CdZnSe2 (P3m1) by r2SCAN+rVV10 shifted to the HSE06 gap -> computed offset of the absorption onset above the band gap 0.06 eV, direct optical absorption onset E_onset at 10 μm⁻¹ 3.42 eV, coefficient of direct absorption for 589 nm light 3.2 per μm, theoretical maximum power conversion efficiency of a 0.5 μm thick solar cell from direct absorption 25.1 %
ScInSe2 (R-3m, rhombohedral) by r2SCAN+rVV10 shifted to the HSE06 gap -> computed offset of the absorption onset above the band gap 1.44 eV, direct optical absorption onset E_onset at 10 μm⁻¹ 2.38 eV, coefficient of direct absorption for 589 nm light 1.9 per μm, theoretical maximum power conversion efficiency of a 0.5 μm thick solar cell from direct absorption 3.1 %